Calculated properties

sodium acid fluoride (NaHF2) (Pnnm, No. 58)
functional: DFT-r2SCAN
Na RMS displacement per axis at 298 K: 0.134 angstrom
H RMS displacement per axis at 298 K: 0.167 angstrom
F RMS displacement per axis at 298 K: 0.142 angstrom

Cs2LiYAt6 (Fm-3m, No. 225)
functional: r²SCAN+rVV10
average Bader volume per Cs atom: 43.8 Å3
average Bader volume per Li atom: 4.2 Å3
average Bader volume per Y atom: 16.4 Å3
average Bader volume per At atom: 57.5 Å3

gammaII-lithium iron orthosilicate
functional: r²SCAN+U
me*: 0.67 mₑ

C6H7Br2NO (P21/c, No. 14)
functional: r²SCAN+rVV10
formation energy relative to the convex hull: 399 meV per atom
cohesive energy Ec: 4.36 eV/atom
ρ: 2.17 g/cm^3